{"compound": "Ga4Sb2SeSn", "space_group": "I-42m, #121", "method": "DFT (r2SCAN)", "remark": "without LO-TO splitting", "highest optical phonon frequency at Γ [1/cm]": 234}
{"compound": "CdMgPd3Si", "space_group": "R3m, #160", "system": "+0.8% uniaxial deformation along [1-100]", "method": "DFT (PBEsol)", "remark": "without LO-TO splitting", "highest optical phonon frequency at Γ [1/cm]": 366}
{"compound": "As3Ga5N2", "space_group": "R3m, #160", "system": "external pressure of 6 GPa", "method": "DFT (PBEsol)", "remark": "without LO-TO splitting", "highest optical phonon frequency at Γ [1/cm]": 628}
{"compound": "LaNbO6Sr2", "space_group": "P2_1/c, #14", "method": "DFT (r2SCAN)", "remark": "without LO-TO splitting", "highest optical phonon frequency at Γ [1/cm]": 745}